Simulation summary

Task: estimate the DFT (r2SCAN) result for SrVAsO6 (space group P-31c).
Answer: convex hull distance ΔE$_{hull}$ 58 meV per atom, cohesive energy 5.25 eV atom⁻¹ and crystallographic density D$_x$ 4.51 g/cm³